ScOBr (scandium oxybromide) in Pmmn
functional: the RPA on two polymorphs
random phase approximation correction to the energy above the starting structure: 0.0 meV atom⁻¹
energy with respect to the starting phase in the random-phase approximation: 0.0 meV atom⁻¹